At the r2SCAN level, Ba6ON2F3 [C2/m] shows a plasma frequency of 2.64 eV, a rms Fermi velocity of 5.37 ×10⁵ m/s, a resistivity times mean free path of 38.9 ×10⁻¹⁶ Ω m², a lowest plasma frequency of 2.41 eV, a highest plasma frequency of 2.88 eV and a resistivity times mean free path along best axis of 32.7 ×10⁻¹⁶ Ω m².

At the r2SCAN level, Ni2AlP [P21/c] shows a plasma frequency of 3.74 eV, a rms Fermi velocity of 4.81 ×10⁵ m/s, a resistivity times mean free path of 17.4 ×10⁻¹⁶ Ω m², a lowest plasma frequency of 3.44 eV, a highest plasma frequency of 4.24 eV and a resistivity times mean free path along best axis of 13.6 ×10⁻¹⁶ Ω m².

According to r2SCAN, Mn [Im-3m] has a plasma frequency of 5.94 eV, a rms Fermi velocity of 5.35 ×10⁵ m/s and a resistivity times mean free path of 7.67 ×10⁻¹⁶ Ω m².

According to r2SCAN, ScHf2Pt2 [P4/mbm, no. 127] has a plasma frequency of 2.92 eV, a rms Fermi velocity of 2.84 ×10⁵ m/s, a resistivity times mean free path of 17.9 ×10⁻¹⁶ Ω m², a lowest plasma frequency of 2.91 eV, a highest plasma frequency of 2.93 eV and a resistivity times mean free path along best axis of 17.5 ×10⁻¹⁶ Ω m².

According to r2SCAN, Hf2FeSi2 [P4/mbm, no. 127] has a plasma frequency of 3.10 eV, a rms Fermi velocity of 4.08 ×10⁵ m/s, a resistivity times mean free path of 22.8 ×10⁻¹⁶ Ω m², a lowest plasma frequency of 3.05 eV, a highest plasma frequency of 3.12 eV and a resistivity times mean free path along best axis of 22.2 ×10⁻¹⁶ Ω m².

According to r2SCAN, Au3Zn [Cmce] has a plasma frequency of 5.07 eV, a rms Fermi velocity of 8.99 ×10⁵ m/s, a resistivity times mean free path of 18.6 ×10⁻¹⁶ Ω m², a lowest plasma frequency of 4.86 eV, a highest plasma frequency of 5.18 eV and a resistivity times mean free path along best axis of 17.3 ×10⁻¹⁶ Ω m².

At the r2SCAN level, Sr2CaAu6 [P6/mmm, no. 191] shows a plasma frequency of 5.10 eV, a rms Fermi velocity of 8.98 ×10⁵ m/s, a resistivity times mean free path of 17.8 ×10⁻¹⁶ Ω m², a lowest plasma frequency of 4.04 eV, a highest plasma frequency of 5.56 eV and a resistivity times mean free path along best axis of 15.3 ×10⁻¹⁶ Ω m².

According to r2SCAN, Ag5Au4Al2 [P2/m, no. 10] has a plasma frequency of 5.73 eV, a rms Fermi velocity of 9.25 ×10⁵ m/s, a resistivity times mean free path of 15.0 ×10⁻¹⁶ Ω m², a lowest plasma frequency of 5.23 eV, a highest plasma frequency of 6.13 eV and a resistivity times mean free path along best axis of 12.5 ×10⁻¹⁶ Ω m².

At the r²SCAN+rVV10 level, Ba2ZnScSe5 [Cmc21] shows a plasma frequency of 1.39 eV, a rms Fermi velocity of 2.00 ×10⁵ m/s, a resistivity times mean free path of 54.1 ×10⁻¹⁶ Ω m², a lowest plasma frequency of 0.99 eV, a highest plasma frequency of 1.77 eV and a resistivity times mean free path along best axis of 34.5 ×10⁻¹⁶ Ω m².

According to r2SCAN, Ta6MnAl [Pm-3, no. 200] has a plasma frequency of 3.24 eV, a rms Fermi velocity of 3.08 ×10⁵ m/s, a resistivity times mean free path of 16.2 ×10⁻¹⁶ Ω m² and a spin polarisation of current of 37 %.

According to r2SCAN, MnNi4Sn [C2/m, no. 12] has a plasma frequency of 3.01 eV, a rms Fermi velocity of 2.92 ×10⁵ m/s, a resistivity times mean free path of 17.4 ×10⁻¹⁶ Ω m², a lowest plasma frequency of 2.19 eV, a highest plasma frequency of 3.38 eV and a resistivity times mean free path along best axis of 14.2 ×10⁻¹⁶ Ω m².

At the r2SCAN level, Y2ScPt3Si4 [P-4m2] shows a plasma frequency of 3.76 eV, a rms Fermi velocity of 5.41 ×10⁵ m/s, a resistivity times mean free path of 19.7 ×10⁻¹⁶ Ω m², a lowest plasma frequency of 1.97 eV, a highest plasma frequency of 4.39 eV and a resistivity times mean free path along best axis of 14.8 ×10⁻¹⁶ Ω m².